Simulation summary

formula & space group & system & method & remark & result & experimental value \\
\hline
trirutile O$_{6}$Ta$_{2}$Zn & - & - & r2SCAN+D3(BJ) & - & average electronic part of the relative permittivity 5.110; directionally averaged long-wavelength refractive index 2.261; Δn (n$_{e}$ − n$_{o}$) 0.080 & - \\
CaSe$_{2}$SnSr$_{2}$Te$_{2}$ & #10 & - & PBEsol & - & average electronic part of the relative permittivity 7.931; directionally averaged long-wavelength refractive index 2.816 & - \\
CLi$_{2}$P$_{2}$ & #139 & - & PBEsol & doubtful & average electronic part of the relative permittivity 8.880; directionally averaged long-wavelength refractive index 2.980 & - \\
CdCl$_{4}$Na$_{2}$ & #65 & - & LDA & - & average electronic part of the relative permittivity 2.855; directionally averaged long-wavelength refractive index 1.690 & - \\
B$_{2}$Ba$_{2}$MgO$_{6}$ & #166 & - & r²SCAN & - & average electronic part of the relative permittivity 3.275; directionally averaged long-wavelength refractive index 1.810; Δn (n$_{e}$ − n$_{o}$) -0.117 & - \\
ZnCdInPN4 & Pc & - & PBEsol & doubtful & average electronic part of the relative permittivity 6.279; directionally averaged long-wavelength refractive index 2.506 & - \\
YNbO4 & I41/amd & +4.5% shear strain between [100] and [001] & r2SCAN+D3(BJ)-ATM & - & average electronic part of the relative permittivity 3.770; directionally averaged long-wavelength refractive index 1.942 & - \\
InLi$_{2}$Na$_{3}$O$_{4}$ & #5 & - & r²SCAN & - & average electronic part of the relative permittivity 3.154; directionally averaged long-wavelength refractive index 1.776 & - \\
Ba$_{3}$In$_{4}$O$_{9}$ & #146 & - & r2SCAN+D3(BJ)-ATM & - & average electronic part of the relative permittivity 4.301; directionally averaged long-wavelength refractive index 2.074; Δn (n$_{e}$ − n$_{o}$) 0.042 & - \\
ordered K$_{0.5}$Na$_{0.5}$C & #59 & - & LDA & - & average electronic part of the relative permittivity 2.760; directionally averaged long-wavelength refractive index 1.661 & - \\
BiLaNa$_{2}$S$_{4}$ & #10 & - & r²SCAN & - & average electronic part of the relative permittivity 5.969; directionally averaged long-wavelength refractive index 2.443 & - \\
Br$_{2}$GaI & #194 & ε$_{biax}$ = -1.5% in the (11$\bar{2}$0) plane, all other strains zero & PBEsol & doubtful & average electronic part of the relative permittivity 5.677; directionally averaged long-wavelength refractive index 2.383 & - \\
GeMgO$_{4}$Zn & #36 & - & r2SCAN+D3(BJ) & - & average electronic part of the relative permittivity 3.844; directionally averaged long-wavelength refractive index 1.961 & - \\
PRhZr & #216 & - & r²SCAN & - & average electronic part of the relative permittivity 14.73; directionally averaged long-wavelength refractive index 3.839; Δn (n$_{e}$ − n$_{o}$) 0.000 & - \\
MgCdZnSe3 & P1 & - & PBEsol & - & average electronic part of the relative permittivity 6.443; directionally averaged long-wavelength refractive index 2.538 & - \\
In$_{2}$P$_{2}$S$_{2}$Se$_{3}$Te$_{3}$ & #1 & - & PBEsol & doubtful & average electronic part of the relative permittivity 9.900; directionally averaged long-wavelength refractive index 3.146 & - \\
Al$_{2}$S$_{2}$Se & #109 & - & PBEsol & - & average electronic part of the relative permittivity 4.910; directionally averaged long-wavelength refractive index 2.216; Δn (n$_{e}$ − n$_{o}$) -0.057 & - \\
Br$_{2}$IK & #194 & - & PBEsol & - & average electronic part of the relative permittivity 3.032; directionally averaged long-wavelength refractive index 1.741 & - \\
LiICl2 & P63/mmc & - & r2SCAN+D4 & doubtful & average electronic part of the relative permittivity 3.664; directionally averaged long-wavelength refractive index 1.914 & - \\
B$_{2}$BaMgS$_{6}$Sr & #8 & -1% equibiaxial strain in (100) & r2SCAN+D3(BJ)-ATM & - & average electronic part of the relative permittivity 4.713; directionally averaged long-wavelength refractive index 2.171 & - \\
CdLuAsS & R3m & - & PBEsol & doubtful & average electronic part of the relative permittivity 7.064; directionally averaged long-wavelength refractive index 2.658 & - \\
MgGeTe2 & R-3m & - & PBEsol & doubtful & average electronic part of the relative permittivity 19.28; average κ$_{L}$ at 300 K 2.349 W m⁻¹ K⁻¹; in-plane (⊥ c) lattice thermal conductivity at 300 K 2.375 W m⁻¹ K⁻¹; lattice thermal conductivity in the c direction at 300 K 2.296 W m⁻¹ K⁻¹; average lattice thermal conductivity of the isotopically pure crystal at 300 K 2.379 W m⁻¹ K⁻¹; directionally averaged long-wavelength refractive index 4.391 & - \\
Br$_{2}$INa & #12 & - & EV93 & - & average electronic part of the relative permittivity 3.525; directionally averaged long-wavelength refractive index 1.877 & - \\
wurtzite GaP & P63mc & +0.5% biaxial strain in the (11-20) plane & PBEsol & doubtful & average electronic part of the relative permittivity 10.44; directionally averaged long-wavelength refractive index 3.231 & unstrained GaP (F-43m): refractive index = 3.31; unstrained GaP (zincblende, F-43m): electronic permittivity = 9.03 \\